Calculated properties

Within HSE06, La on Hf's site next to Si on Hf's site in HfO2 (Pca21) (remark: some electrons of La_Hf–Si_Hf(-3) may be the host's own) is found to have a transition level above valence band (-1/-3) of 5.32 eV and a transition level below conduction band (-1/-3) of 0.77 eV.